Calculated properties

Compound, Space group, Theory, E_form [eV atom⁻¹]
AlGaNi, #216, GGA-PBEsol, -0.4
O5Sn3Te, #31, r2SCAN+rVV10, -1.5